Computed values

Task: estimate the rVV10 result for Mn₂AlIn [P4/mmm] (remark: another spin order may be lower).
Answer: total spin moment per formula unit 5.11 μB

Q: What does r2SCAN give for CuO₂ [Fd3̄m] (remark: another spin order may be lower)?
A: The total spin moment is 0.99 μB/formula unit.

Task: estimate the r2SCAN result for Mn₃Ga [Fm3̄m] (remark: not the ground state).
Answer: magnetic moment 10.94 μB/formula unit

Task: estimate the PBEsol result for KBH₄ [F4̄3m].
Answer: magnetic moment 0.00 μB per formula unit

Q: What does r2SCAN give for NiCu4Sb2 [R-3m]?
A: The magnetic moment is 0.00 μB/formula unit.

Q: What does r2SCAN give for LiSb3O4Cl2 [Amm2]?
A: The net moment is 0.00 μB per formula unit.

Q: What does r2SCAN give for Y5Bi [Cmmm]?
A: The net moment is 0.73 μB/formula unit.

Q: What does r²SCAN+rVV10 give for Ca₄MgTe₂S₃ [R3̄m]?
A: The magnetic moment is 0.00 μB/formula unit.